DFT results

Formula & Symmetry & System & Functional & Remark & Result \\
\hline
Sc5Pt4Au & P4/mmm, No. 123 & - & r2SCAN & - & wavelength of the reflectance dip 440 nm; dip reflectivity R_dip 15 % \\
Bi2Rh2O7 & Fd-3m, No. 227 & - & SCAN & the magnetic order is undecided & max. atomic moment 0.08 μB; saturation magnetisation μ_0M_s 0.04 T; absolute DOS spin polarization at EF 12 %; lowest energy among non-FM spin configurations, referenced to FM 2 meV per magnetic atom \\
CuH10As4O16 & P-1, No. 2 & - & r2SCAN+rVV10 & - & minimum H–O interatomic distance 0.98 Å; minimum As–O interatomic distance 1.66 Å; minimum Cu–O interatomic distance 1.92 Å \\
Sn3Sb2Se6 & P-31m, No. 162 & - & PET-OMAD-S (machine-learned potential) & - & arithmetic mean of the Voigt and Reuss shear moduli 18.08 GPa; polycrystalline Young's modulus (Hill) 47.48 GPa; elastic tensor component C11 54.38 GPa; elastic tensor component C12 31.12 GPa; elastic tensor component C13 34.01 GPa; elastic tensor component C33 83.20 GPa \\
AuCr3O8 & C2/m, No. 12 & - & r2SCAN+U & - & splitting between the top valence band and the next same-spin band 0.18 eV \\
Y2Cu15Al2 & R-3m, No. 166 & - & r2SCAN & - & 4d-projected electron count per Y site in the occupied bands 2.2; band center ε_4d − EF of occupied Y states -2.61 eV; 3d-projected electron count per Cu site in the occupied bands 9.7; band center ε_3d − EF of occupied Cu states -3.19 eV; 3p-projected electron count per Al site in the occupied bands 2.7; band center ε_3p − EF of occupied Al states -3.86 eV \\
Cu2SnTe2Se & Imm2 & (010) surface & r2SCAN+rVV10 & - & electron work function 4.76 eV \\
amorphous In2O3–ZnO–ZrO2 (65.3 mol% In2O3, 18.2 mol% ZnO, 16.5 mol% ZrO2) & - & - & r2SCAN+rVV10 & a learned potential made the glass & minimum thermal conductivity κ_min at 300 K from the Cahill model 0.90 W m⁻¹ K⁻¹; high-temperature k_min from the Cahill model 1.0 W m⁻¹ K⁻¹; longitudinal sound velocity vl 5.05 km/s; transverse sound velocity vt 2.51 km/s \\
YCoSi2 & Cmcm, No. 63 & (110) face, spin polarisation off & r2SCAN & - & surface energy σ 1.65 J m-2 \\
Sr3Ca4Sn4 & Immm, No. 71 & - & r2SCAN & - & VB1–VB2 splitting 0.11 eV \\
Sc4TiAl5 & P4/mmm, No. 123 & - & r2SCAN & metallic, and in good metals electrons carry most of the heat & ratio of bulk modulus to shear modulus 1.91; longitudinal wave speed cL 6.71 km/s; sound velocity vT (shear mode) 3.72 km/s; mean sound speed 4.15 km/s; Debye temperature TD 466 K; minimum lattice thermal conductivity κ_min 1.1 W m⁻¹ K⁻¹ \\
Cs2NpO2F4 & C2/m, No. 12 & - & r2SCAN & - & energy above the convex hull 0.0 meV/atom; atomisation energy per atom 4.91 eV/atom; crystallographic density Dx 5.56 g/cm3; ΔEf with SOC -3.271 eV/atom \\